DFT results

GGA-PBE gives HfS₂ (hafnium disulfide) [Pa3̄, no. 205] a unit cell volume of 248.5 Å³ and a number of atoms in the cell of 12.

HSE gives LaH2F [P63mc] a unit cell volume of 100.5 Å³ and a number of formula units Z of 2.